Formula	Symmetry	Functional	Result
InGa<sub>2</sub>N<sub>3</sub>	P6<sub>3</sub>mc, No. 186	GFN1-xTB (tight binding)	cell volume 171.3 Å³; number of atoms in the cell 12; volume per atom 14.28 Å³
K<sub>4</sub>Mn<sub>3</sub>Br<sub>12</sub>	I4/m, No. 87	DFT-r2SCAN	cell volume (Z = 2) 1149 Å³
Sn2SO3	R-3m	MACE-MPA-0 (machine-learned potential)	cell volume (hexagonal axes, 36 atoms) 615.2 Å³
ZnHg3Te4	P-43m	DFT-r2SCAN	cell volume 269.5 Å³; number of formula units Z 1; volume per atom 33.68 Å³
KPH	P1	SCAN	cell volume (6 atoms) 150.5 Å³; volume per atom 25.09 Å³
Rb3Li3Zn2CdS6	F222	PET-MAD-S 1.6 (machine-learned potential)	cell volume (Z = 4) 1357 Å³; volume per atom 22.61 Å³
BaCrO<sub>4</sub>	Cmcm, No. 63	DFT-r2SCAN	cell volume (Z = 4) 431.3 Å³
ScYAuAg	F-43m	PET-OMAD-S (machine-learned potential)	cell volume 333.4 Å³; number of formula units Z 4
TaNbGe<sub>2</sub>Si<sub>2</sub>	C2/m, No. 12	DFT-r2SCAN	cell volume 184.5 Å³; number of formula units Z 2
MgGeAl<sub>2</sub>In<sub>2</sub>S<sub>8</sub>	Cm, No. 8	DFT-PBEsol	cell volume 578.9 Å³; number of atoms in the cell 28; volume per atom 20.68 Å³
kagome CsTi<sub>3</sub>Bi<sub>5</sub>	-	revPBE	cell volume (9 atoms) 309.4 Å³
Ba<sub>4</sub>Sn<sub>2</sub>O	P2<sub>1</sub>/m, No. 11	DFT-r2SCAN	cell volume 551.6 Å³; number of atoms in the cell 14; volume per atom 39.40 Å³
FrAtBrCl	R3m	PET-MAD-S 1.6 (machine-learned potential)	cell volume (hexagonal axes, Z = 3) 482.1 Å³; volume per atom 40.17 Å³
half-Heusler LuNiSb	F-43m, No. 216	DFT-PBEsol	cell volume (12 atoms) 235.5 Å³
Sr<sub>2</sub>CaYMg<sub>8</sub>Pt<sub>4</sub>	Cm, No. 8	DFT-r2SCAN	cell volume (32 atoms) 747.6 Å³
As4TeSe3Cl4	P1	PET-OMat-S+D3(BJ) (machine-learned potential)	cell volume (12 atoms) 300.4 Å³; volume per atom 25.03 Å³